Simulation summary

Crystal & Space group & Theory & Relative contribution of acoustic modes to the resistivity of holes, to the nearest 5% [%] & Hole transport relaxation time τ_h [fs] & Hole mobility parallel to the c axis of a uniaxial crystal [cm2/V·s] & Hole mobility along the highest-mobility axis (full matrix elements) [cm2/V·s] & Absolute value of the Seebeck coefficient S at p = 10¹⁸ cm⁻³ (p-type, same model) [μV/K] & Hole DOS effective mass from the HSE06 band structure [mₑ] \\
\hline
ordered CuIn0.5Al0.5S2 & I-4 & PBEsol, with HSE06's band energies & 15 & 23 & 31 & 31 & 600 & 2.31 \\